Be2Ge2As3P (space group C2), (210) surface by DFT-r2SCAN => surface energy per unit area 1.02 J/m2
BiCa6O8 (space group No. 225) by Meep, on r2SCAN => 365 nm extinction ratio as a wire-grid polarizer 1.7 dB, transmittance of the wire-grid polariser at a wavelength of 365 nm 89 %
ThCdRb2Se4 (space group No. 10) by r2SCAN+rVV10 => calculated smallest valence-to-conduction band separation at the same k-point 2.24 eV, calculated band-gap energy (incl. SOC) 1.96 eV
Cu3MgSr3 (space group No. 63) by DFT-r2SCAN => average Bader volume of Sr 23.1 Å³, average Bader volume of Mg 19.6 Å³, average Bader volume of Cu 33.4 Å³
Cu4MnHoP3 (space group No. 62) by DFT-r2SCAN => principal EFG component Vzz at the Mn site -1.68 ×10²¹ V/m², asymmetry parameter η of the Mn EFG tensor 0.04, magnitude of the Mn quadrupole coupling constant 13.4 MHz, highest nuclear quadrupole resonance frequency of manganese 4.01 MHz
CrLaO4Br (space group No. 12) by DFT-r2SCAN => hole effective mass along c 0.40 m_e
non-crystalline O66.67Ti33.33, holes trapped by the film itself, mean over sites by DFT-HSE06 (remark: this method failed its lab check; a learned potential made the glass) => (1+/2+) defect level above the top of the valence band 2.17 eV, (1+/2+) defect level below the bottom of the conduction band 2.07 eV, (0/1+) defect level above the top of the valence band 1.12 eV, (0/1+) defect level below the bottom of the conduction band 3.12 eV, (0/2+) defect level above the top of the valence band 1.64 eV, (0/2+) defect level below the bottom of the conduction band 2.60 eV
non-crystalline In2O3–Ga2O3–ZrO2 (34.9 mol% In2O3, 23.8 mol% Ga2O3, 41.3 mol% ZrO2) by DFT-r2SCAN (remark: a learned potential made the glass) => static dielectric constant ε0 16.049
AlAgPtY3Mg3 (space group No. 174) by DFT-PBEsol => volume 22.3 Å3/atom
AgK2As (space group No. 63) by r2SCAN+rVV10 => per-atom electron population of the occupied K(3p) states 6.0, centroid of the occupied K 3p PDOS (E_VBM = 0) -14.53 eV, per-atom electron population of the occupied Ag(4d) states 9.8, centroid of the occupied Ag 4d PDOS (E_VBM = 0) -4.01 eV, per-atom electron population of the occupied As(4s) states 1.8, centroid of the occupied As 4s PDOS (E_VBM = 0) -9.58 eV
cinnabar-type CdTe (space group P3121), +1% uniaxial strain along [1-100], other dimensions held by DFT-HSE06 => calculated bandgap 0.84 eV [measured: unstrained CdTe (F-43m): band gap = 1.56 eV (bulk)]
Pd3CaP2 (space group No. 12) by DFT-r2SCAN => bulk modulus 121 GPa
hexagonal La(0001)/orthorhombic RuSb2(110) by r2SCAN+rVV10 => d_min (film–substrate) 2.91 Å, interface dipole potential -0.91 eV
AlPtZr (space group No. 189) by DFT-r2SCAN => ω_max 344 1/cm, centroid of the phonon DOS 177 1/cm, ΘD from the first moment of the phonon DOS 340 K, width of the widest forbidden frequency range between phonon bands 72 1/cm, zero-point vibrational energy 33.0 meV atom⁻¹, isochoric specific heat capacity (298 K) 0.222 J/(g K)
Zr4Se3S5 (space group No. 8) by rVV10 => density ρ 4.344 g/cm3, average nearest-neighbor distance 2.617 Å, lattice parameter a 12.97 Å, b-axis lattice constant 7.488 Å, unit-cell parameter c 6.000 Å, β (conventional cell) 90.69 °
CuC2NH2Br (space group P-1) by rVV10 (remark: without LO-TO splitting) => top zone-centre optical mode 3109 1/cm